Simulation summary

GGA-PBEsol gives KTaO2 [R3m] a mass density of 8.381 g cm⁻³, an average nearest-neighbor distance of 2.254 angstrom, an a-axis length of 2.981 angstrom, a unit cell dimension c of 19.46 angstrom and an average distance from the K site to its 6 nearest neighbors of 2.604 angstrom. HSE gives Eu on Ca's site in perovskite CaZrS3 [Pnma] a (0/+) level relative to the valence band maximum of 0.81 eV and a donor ionization energy (0/+) of 1.22 eV. r²SCAN predicts that the (411) surface plane of Zr3S [P42/n] has a work function of 3.7 eV. r²SCAN predicts that Cr2As3 [C2/m] has an unscreened plasma frequency of 2.05 eV, a v_F,rms of 3.52 ×10⁵ m/s, a figure of merit ρ_0λ of 43.9 ×10⁻¹⁶ Ω m², a min. plasma freq. of 1.02 eV, a maximum plasma energy ħω_p of 2.84 eV and a resistivity scaling figure of merit ρλ for the best axis of 24.4 ×10⁻¹⁶ Ω m². r2SCAN with HSE06 band edges predicts that V_{Ag} in Ag2CdO4 [I41/a] (in equilibrium with the phases into which the crystal would decompose) has a defect formation energy at the valence band maximum (q = +3) of -0.21 eV, a defect formation energy at the valence band maximum (q = +2) of 0.29 eV, a defect formation energy at the valence band maximum (q = +1) of 1.68 eV, a defect formation energy at the valence band maximum (q = 0) of 3.19 eV, a defect formation energy at the valence band maximum (q = -1) of 4.83 eV and a defect formation energy at the valence band maximum (q = -2) of 7.52 eV. r²SCAN gives TaFeRh2 [P4/mmm] an unscreened free-carrier plasma energy ħω_p of 4.82 eV, a lowest of the three principal unscreened plasma energies of 4.61 eV, a lowest volume plasmon energy E_p of 10.49 eV, a solar energy absorption of an opaque layer of 42 %, a daylight transmission at 10 nm thickness of 10 % and a hyperbolic bandwidth of 0.00 eV. r2SCAN+rVV10 predicts that VSe2 (vanadium diselenide) [R-3m] has a formation enthalpy of -0.8 eV atom⁻¹. r²SCAN predicts that the (321) surface plane of Hf4O5 [I4/m] has a γ_surf of 0.5 J m⁻². r²SCAN gives Ra2PtCmO6 [Fm-3m] an ε_1 at 633 nm of 4.1 and an ε_2 at 633 nm of 0.43. r²SCAN gives Y2NiGa [P4/mmm] an occupation n_4d per Y atom of 2.2, a centroid of the occupied Y 4d PDOS (E_F = 0) of -2.07 eV, an occupation n_3d per Ni atom of 8.9, a centroid of the occupied Ni 3d PDOS (E_F = 0) of -1.80 eV, an occupation n_4s per Ga atom of 1.2 and a centroid of the occupied Ga 4s PDOS (E_F = 0) of -6.35 eV. GGA-PBEsol predicts that Ba2GaNbO6 [Fm-3m] (-3% biaxial strain in the (111) plane) has a frequency of the lowest Γ-point optical mode (negative values denote imaginary frequencies) of 122.2 cm⁻¹, a ⟨ε_∞⟩ of 5.135, a directionally averaged long-wavelength refractive index of 2.266 and a linear birefringence (e-ray index minus o-ray index) of 0.024. r²SCAN predicts that MgZn7O8 [Cm] has a dE_g/dT at 300 K of -0.37 meV/K, a zero-point motion correction to the bandgap of -262 meV, a total bandgap shift (zero-point + thermal) at 300 K of -318 meV, a temperature-induced bandgap shift from 0 K to 300 K of -56 meV and a mean optical dielectric constant of 4.10. GGA-PBEsol gives TiNb5 [C2/m] a frequency of the lowest Γ-point optical mode (negative values denote imaginary frequencies) of 111.2 cm⁻¹. r²SCAN predicts that Hf2CoAl8 [P4/mmm] has an ε_1 at 633 nm of -0.80 and an ε_2 at 633 nm of 18. GGA-PBEsol gives Ti5WC2 [Pm] a calculated band gap of 0.0 eV. r2SCAN+rVV10 gives P63/mmc Hf(10-10) on I41md NbP(001) a smallest cross-interface atomic separation of 2.80 angstrom. r²SCAN predicts that an isolated Y solute atom in TaAs (tantalum arsenide) [I41md] (remark: it replaces Ta) has a ΔH_sol at saturation of 2.26 eV and a ΔV of 11.4 Å³ per solute atom. HSE predicts that BiFe2SnO6 [P1] has a maximum absolute site-projected moment within Fe spheres of 3.95 μ_B and a maximum absolute site-projected moment within O spheres of 0.10 μ_B. r²SCAN gives the (210) surface plane of Mg2CoRh5B2 [P4/mbm] (terminated by Mg over CoRh2 (out of CoRh3) and Mg) a work function of 4.2 eV. r²SCAN predicts that amorphous Hf0.9Si0.1O1.45N0.36 in contact with 1L WS2 (remark: a learned potential made the glass; this method failed its lab check) has a mass density of the insulator of 8.621 g cm⁻³ and an insulator's high-frequency relative permittivity ε_∞ of 4.450. r²SCAN gives MoSi2 (molybdenum disilicide) [Pnma] a single-crystal elastic constant C11 of 370 GPa, a single-crystal elastic constant C12 of 109 GPa, a single-crystal elastic constant C13 of 95.4 GPa, a single-crystal elastic constant C22 of 373 GPa, a single-crystal elastic constant C23 of 107 GPa and a single-crystal elastic constant C33 of 484 GPa. r2SCAN+rVV10 predicts that CsHo2Ag3Te5 [Cmcm] has a V_zz(Cs) of 4.14 ×10²¹ V/m², a Cs-site field-gradient asymmetry parameter of 0.26, a size of the Cs NMR quadrupolar coupling C_Q of 0.343 MHz and a max. NQR freq. (Cs) of 0.073 MHz. r2SCAN+rVV10 gives the 121Sb nuclear gamma resonance (NGR) spectrum of CaCd2Sb2 [P-3m1] a Sb isomer shift δ (vs. InSb) of 0.94 mm/s. DFT-LDA predicts that Cd3MnS3Se [Amm2] has a conduction-band effective mass of 0.09 m₀. r2SCAN+rVV10 predicts that RuO2 (100)/La2O2Te (103) has a smallest cross-interface atomic separation of 2.08 angstrom and a dipole-induced potential shift at the interface of 1.62 eV. r2SCAN+rVV10 gives the (001) surface plane of SrPd2Bi2 [P21/m] (terminated by Sr over Bi and, on the other side, terminated by Pd over Bi) a mean surface excess energy per unit area of 0.95 J m⁻² and a mean tensile surface stress τ (in-plane average) of 0.0 N/m. r²SCAN predicts that MnPt15In4 [P4/mmm] has a site-resolved magnetic moment (Mn) of 4.07 μ_B. HSE gives YOsO4 [P21/c] a calculated band gap of 2.1 eV. r²SCAN predicts that Mg2Pd5GeSi2 [P4/mbm] has a N_4d(E_F) of Pd in states/(eV·Pd atom) of 0.23, a N_4s(E_F) of Ge in states/(eV·Ge atom) of 0.11, a N_4p(E_F) of Ge in states/(eV·Ge atom) of 0.46 and a N_3p(E_F) of Si in states/(eV·Si atom) of 0.50. r2SCAN+rVV10 predicts that SbSCl (antimony sulfochloride) [Pnma] has a V/N of 25 A^3/atom. HSE gives Si on Zr's site next to Ti on Zr's site in monoclinic ZrO2 [P21/c] (remark: some electrons of Si_Zr–Ti_Zr(-2) may be the host's own; another spin is within 0.1 eV) a defect magnetic moment μ in the q = -2 state of 0 μ_B. r²SCAN predicts that GdNiC2 [Amm2] has a G of 100 GPa and a Young's modulus (Y) of 249 GPa.